## PdGe/Cd$_2$SeTe(110) Schottky junction
r2SCAN with HSE06 band edges results
remark: this method failed a lab check: a barrier's change between two contacts on one III–V crystal; this method failed a lab check: a barrier's change between two nitrides or other such compounds on Si or Ge
n-type SBH: -0.11 eV
p-type SBH: 1.20 eV

## Li$_2$B$_2$O$_4$(OH)$_4$ (space group P2$_1$/c, #14), T = 300 K
r2SCAN+rVV10 results
3rd-order/2nd-order force ratio in percent for thermal displacements with classical statistics: 16

## ordered W$_{0.75}$Mo$_{0.25}$S$_{1.25}$Se$_{0.75}$ (space group P3m1, #156), -0.8% strain applied along the [11$\bar{2}$0] axis
HSE06+D3(BJ) results
calculated E$_g$: 0.9 eV

## Al3N2P (space group P3m1), +4.5% shear strain between [0001] and [11-20]
HISS results
remark: doubtful
calculated minimum direct band gap: 0.390 eV

## Ba$_2$Si$_5$N$_8$ (space group Pmn2$_1$, #31), Al dopant on a Si site, 4b (0.25, 0.66, 0.19)
r2SCAN with HSE06 band edges results
zero-phonon line for electron capture in charge state 0: 3.13 eV
reorganization energy for electron capture by the q = 0 defect: 0.76 eV
mean phonon energy E$_{ph}$ for capture of an electron by the 0 charge state: 70 meV
lower limit of the Huang-Rhys parameter for electron capture at q = 0: 10.8
classical barrier for nonradiative electron capture in the 0 charge state: 1.84 eV
luminescence peak if a centre of charge 0 captures an electron radiatively: 2.36 eV

## B2 ZrCu
r2SCAN meta-GGA results
Zr 4d PDOS at E$_F$ (states/eV/Zr atom): 0.70
Cu 3d PDOS at E$_F$ (states/eV/Cu atom): 0.10

## ordered SrAl$_{1.5}$Ga$_{0.5}$Se$_4$ (space group Pm, #6)
N12 results
average electron effective mass: 0.57 m_e

## disodium tetrachloropalladate (space group P4/ncc, #130)
r2SCAN meta-GGA results
calculated E$_g$: 1.5 eV

## Na2SrPuSe4 (space group P2/m, no. 10)
r2SCAN+rVV10 results
formation energy relative to the convex hull: 33 meV/atom
crystal binding energy relative to isolated atoms: 4.06 eV per atom
ρ: 5.34 g/cm^3
heat of formation with spin-orbit effects included: -1.710 eV per atom

## AuSbAs (space group P2$_1$3, #198), at p = 2 GPa
DFT (PBEsol) results
atomic volume: 22 Å3/atom

## Hf$_3$Rh (space group P4/mmm, #123)
r2SCAN meta-GGA results
number of electrons per f.u. not assigned to any atom: 0.13

## Zr2SeS2 (space group C2/c)
r2SCAN meta-GGA results
E$_{form}$: -1.7 eV per atom

## Pd5Pt5Ru2 (space group Pmmm), 1 + 1 superlattice
revTPSS results
remark: doubtful: it includes the strain energy of another functional's geometry
E$_{form}$: 0.1 eV per atom

## Y$_{0.6}$Mg$_{0.4}$O$_{1.3}$ gate dielectric on 4H-SiC
r2SCAN with hybrid band edges results
remark: a learned potential made the glass; this method failed a lab check: barrier for electrons
conduction band offset (Y$_{0.6}$Mg$_{0.4}$O$_{1.3}$ minus 4H-SiC): 0.072 eV

## WCuNi2 (space group I-4m2)
r2SCAN meta-GGA results
ρ: 12.69 g/cm^3
mean NN distance: 2.546 Å
cell length a: 3.600 Å
unit cell dimension c: 7.369 Å
average distance from the Cu site to its 12 nearest neighbors: 2.566 Å

## tetragonal InGaP$_2$(100) [zincblende (110)] grown on cubic CdS(110)
r2SCAN+rVV10 results
remark: not checked against measurements
valence band step from CdS to InGaP$_2$: 0.86 eV
conduction band step from CdS to InGaP$_2$: 0.72 eV